First-principles data

When Ir2RhW (Amm2, orthorhombic) is calculated with r2SCAN, the states at Fermi level with spin-orbit coupling is 0.59 per eV per atom and the cohesive energy with spin-orbit coupling is 6.75 eV/atom.